Computed values

A two-dimensional structure of Hf3 S8 Ti1 (space group R-3m, #166) (3 ML) was studied in PET-OMat-S+D3(BJ) (machine-learned potential), where its cleavage energy equals 0.4 J/m2.
A two-dimensional structure of H1 Se2 Y1 (space group P2_1/m, #11) (thickness 1 layer) was studied in vdW-DF2, where its cleavage energy equals 0.2 J/m2.
Within r²SCAN+D3(BJ), a two-dimensional structure of Hf3 Se8 Sn1 (space group P2/m, #10) (2 ML) is found to have a cleavage energy of 0.3 J/m2.
Within SevenNet-0+D3(BJ) (machine-learned potential), a sheet of ReTe2 (space group P-1) (1 layer) is found to have a cleavage energy of 0.6 J/m2.
Within rVV10, a two-dimensional structure of Ca1 F12 Sb2 (space group P-1, #2) (2 ML) is found to have a cleavage energy of 0.3 J/m2.
Within rev-vdW-DF2, a two-dimensional structure of Pt2 S3 Se1 (space group P2_1/m, #11) (thickness 1 layer) is found to have a cleavage energy of 0.3 J/m2.
Within PET-MAD-S 1.6+D3(BJ) (machine-learned potential), a two-dimensional structure of Bi1 Br1 Po1 (space group P3m1, #156) (3 ML) is found to have a cleavage energy of 0.4 J/m2.
Within r²SCAN+D3(BJ), a two-dimensional structure of boron monoselenide (BSe) (space group Fmm2, #42) (3 ML) is found to have a cleavage energy of 0.3 J/m2.
A two-dimensional structure of Nb1 S10 Sn2 Ti2 (space group C2/m, #12) (2 ML) was studied in rVV10, where its cleavage energy equals 0.4 J/m2.
A sheet of Cu2CrSe4 (space group I-42m) (1 layer) was studied in r²SCAN+rVV10, where its cleavage energy equals 0.4 J/m2.
A sheet of HfSTe (space group P2/m) (4 layers) was studied in rVV10, where its cleavage energy equals 0.4 J/m2.
A two-dimensional structure of Bi2 F8 Ni1 (space group C2/m, #12) (2 ML) was studied in rVV10 (remark: not the ground state; doubtful: this method may have relaxed the cell to another structure than the given one), where its cleavage energy equals 0.4 J/m2.
Within r²SCAN+D3(BJ), a sheet of Mo4Se7S (space group R3m) (1 layer) is found to have a cleavage energy of 0.4 J/m2.
A sheet of In5Ga3Te2Se6 (space group Cm) (1 layer) was studied in HSE06+D3, where its cleavage energy equals 0.2 J/m2.
Within r²SCAN+D3(BJ), a two-dimensional structure of S2 Se2 Ta1 W1 (space group Cm, #8) (2 ML) is found to have a cleavage energy of 0.5 J/m2.